First-principles data

compound & symmetry & theory & result \\
\hline
RuPd$_{8}$ & I4/mmm & PET-OMat-S (machine-learned potential) & volume of the conventional unit cell 272.7 Å³; number of formula units Z 2; volume per atom 15.15 Å³ \\
BiRuAl$_{2}$O$_{6}$ & R3 & PET-OMat-S (machine-learned potential) & unit-cell volume (hexagonal axes, Z = 3) 323.1 Å³ \\
ordered Zr$_{0.5}$Ti$_{0.5}$O$_{2}$ & C2 & MACE-MPA-0 (machine-learned potential) & cell volume 162.4 Å³; number of atoms in the cell 12 \\
Ca33Mn4GeO38 & R3 & r2SCAN+U & unit cell volume (hexagonal axes) 3078 Å³; number of formula units Z 3 \\
Sr3CaSi8 & C222 & PBEsol & cell volume 521.6 Å³; number of formula units Z 2 \\
Tl$_{2}$CdSe$_{2}$ & I$\bar{4}$2d & r2SCAN+rVV10 & volume of the conventional unit cell (Z = 4) 593.6 Å³; volume per atom 29.68 Å³ \\
MnAu$_{7}$ & I4/mmm & r2SCAN & cell volume 276.2 Å³; number of atoms in the cell 16; volume per atom 17.26 Å³ \\
wurtzite ZnS & - & PBE & conventional cell volume 80.78 Å³; number of atoms in the cell 4; volume per atom 20.20 Å³ \\
U3Si & I4/mcm & PBEsol & unit cell volume 294.1 Å³; number of atoms in the cell 16 \\
MgZr$_{3}$Nb$_{5}$ & I4mm & r2SCAN & conventional cell volume 365.2 Å³; number of atoms in the cell 18 \\
NaLuO2 & R-3m & PET-MAD-S 1.6+D3(BJ) (machine-learned potential) & unit cell volume (hexagonal axes) 152.6 Å³; number of atoms in the cell 12; volume per atom 12.72 Å³ \\
Pt$_{2}$Xe$_{3}$F$_{14}$ & P1 & r2SCAN+D4 & volume of the conventional unit cell (19 atoms) 349.8 Å³ \\
La3RhSb & Pnma & r2SCAN+rVV10 & volume of the unit cell 601.6 Å³; number of atoms in the cell 20 \\
BaLa$_{2}$O$_{4}$ & Fd$\bar{3}$m & r2SCAN & cell volume (56 atoms) 1155 Å³ \\
MnFePt$_{2}$Ni$_{4}$ & Pmmm & LDA & volume of the conventional unit cell 93.54 Å³; number of formula units Z 1; volume per atom 11.69 Å³ \\
MgNi$_{4}$O$_{8}$ & R$\bar{3}$m & r2SCAN+U & cell volume (hexagonal axes) 400.9 Å³; number of formula units Z 3; volume per atom 10.28 Å³ \\